DFT results

Formula  Theory  Remark  Result
Pb(100) [Fm-3m]/BaSiF<sub>6</sub>(10-10) [R-3m]  r²SCAN+rVV10  this method failed a lab check: work of separation  work of separation 0.20 J/m^2
R3m Ga3PO7(11-20) on Fm-3m ScN(100)  r²SCAN+rVV10  -  work of separation 1.90 J/m^2; shortest interatomic distance across the interface 1.90 Å; interface dipole 1.90 eV
Fd-3m LaNi2(100) on P42/nmc ZrO2(001)  r²SCAN+rVV10  this method failed a lab check: work of separation  work of separation 1.92 J/m^2
BiGaO<sub>3</sub>(010) [Pcca]/Zn<sub>2</sub>PN<sub>3</sub>(100) [Cmc2<sub>1</sub>]  r²SCAN+rVV10  -  work of separation 0.815 J/m^2; shortest interatomic distance across the interface 1.95 Å; interface dipole -1.64 eV
HfIr<sub>3</sub>(100) [Pm-3m]/ZrSe<sub>2</sub>(0001) [P-3m1]  r²SCAN+rVV10  this method failed a lab check: work of separation  work of separation 1.63 J/m^2
RuGa<sub>2</sub>(010) [Fddd]/GaN(100) [F-43m]  r²SCAN+rVV10  -  work of separation 3.38 J/m^2; shortest interatomic distance across the interface 1.97 Å; interface dipole 1.64 eV
AlInN<sub>2</sub>(010) [Pmc2<sub>1</sub>] [wurtzite (10-10)]/BP(111)B [F-43m]  r²SCAN+rVV10  -  work of separation 3.02 J/m^2; shortest interatomic distance across the interface 1.34 Å; interface dipole -0.779 eV
P-6m2 NbN(10-10) on R3m InSe(0001)  r²SCAN+rVV10  this method failed a lab check: work of separation  work of separation 0.31 J/m^2
LaInO<sub>3</sub>(100) [Pnma]/BaSnO<sub>3</sub>(110) [Pm-3m]  r²SCAN+rVV10  -  work of separation 2.89 J/m^2; shortest interatomic distance across the interface 2.07 Å; interface dipole -0.253 eV
PbTe(110) [Fm-3m]/LaTaO<sub>4</sub>(100) [P2<sub>1</sub>/c]  r²SCAN+rVV10  -  work of separation 0.508 J/m^2; shortest interatomic distance across the interface 2.43 Å; interface dipole 0.690 eV
MgF<sub>2</sub>(101) [P4<sub>2</sub>/mnm]/LaFeO<sub>3</sub>(110) [Pnma]  r²SCAN+rVV10  -  work of separation 1.20 J/m^2; shortest interatomic distance across the interface 1.97 Å; interface dipole 1.17 eV
film of Al<sub>3</sub>Sc(111) on TaSi<sub>2</sub>(0001)  r²SCAN+rVV10  -  work of separation 3.37 J/m^2; work of adhesion (capped at twice the metal surface energy) 3.00 J/m^2; Young–Dupré contact angle 0 °; equilibrium interfacial distance d<sub>0</sub> 2.20 Å